Computed values

Crystal  Symmetry  Case  Theory  Result
Ca3Zn2In3  Cmcm  -  r²SCAN  DOS at E_F 0.54 per eV per atom
PdSi  Pm-3m  -  PET-OMat-S (machine-learned potential)  isotropic shear modulus μ (Hill approximation) 16.83 GPa; E_Hill 48.85 GPa; energy per atom referenced to the Pnma structure 243.8 meV per atom; Poisson's ratio ν_H in the Hill approximation 0.451; speed of sound (longitudinal, polycrystalline) 4.908 km/s; v_t (polycrystal) 1.467 km/s
In2ZrSe3  P21/m  2D sheet, 2 layers  rVV10  energy of cleavage 0.54 J/m2
Mg2ZnGa  Amm2  -  r²SCAN  average Mg Bader charge 1.51 e; average Zn Bader charge -1.40 e; average Ga Bader charge -1.62 e
MnIn4SnSe8  R3m  -  r2SCAN+rVV10  bulk resistivity times mean free path along the axis where the product is largest 113 ×10⁻¹⁶ Ω m²; spin polarisation of the current 47 %
Ti3Mn3C  Fd-3m  no spin  r²SCAN  V/N 12.2 Å^3/atom
TlAgFe2I8  C2/m  -  r2SCAN+U+rVV10  ΔE_f -0.31 eV per atom
IrPtCu2  R-3m  -  r2SCAN with spin–orbit coupling  orbital moment of Cu for c-axis magnetisation 0.001 μ_B; Pt orbital moment for magnetization along the a axis 0.009 μ_B; Cu orbital moment for magnetization along the a axis -0.005 μ_B
Zn3BeTe4  P-43m  (100) surface, ending in half a plane of Zn over 2 Te, from the bulk band edges  r2SCAN+rVV10  surface IP 5.13 eV
K2AgMoBr6  R-3m  -  r2SCAN+U+rVV10  average atomic basin volume of potassium from Bader analysis 24.8 Å3; average atomic basin volume of silver from Bader analysis 18.6 Å3; average atomic basin volume of molybdenum from Bader analysis 15.0 Å3; average atomic basin volume of bromine from Bader analysis 37.6 Å3
Ag2CdZn3Ga2S8  P1  lithium-for-zinc substitution (LiZn), site 1a at 0.49 0.83 0.76  HSE  (+/0) CTL above the VBM 0.08 eV; (+/0) CTL below the CBM 2.58 eV; (0/-) CTL above the VBM 0.13 eV; (0/-) CTL below the CBM 2.53 eV
Y2TeS2  Immm  (103) surface plane  r2SCAN+rVV10  surface energy σ 0.63 J/m2